Simulation summary

Crystal, Symmetry, System, Theory, Result
Mg2Si, -, "(110)-oriented slab, thickness ≈ 11 Å", GGA-PBE, electron affinity χ 3.71 eV
F6FeMoTl, I-4m2, -, r2SCAN+U, calculated smallest valence-to-conduction band separation at the same k-point 3.16 eV
NaYTl2, Fm-3m, -, r²SCAN, magnetic moment per atom 0.00 μB/atom
δ-H2Ti, Fm-3m, biaxially strained by -1% in the (001) plane, r²SCAN, (ρλ)_ab 13.43 10⁻¹⁶ Ω m²; ρλ figure of merit for c-axis transport 12.52 10⁻¹⁶ Ω m²; energy difference ΔE with respect to the unstrained lattice -1.492 meV/atom; average in-plane stress (tensile positive) 1.727 GPa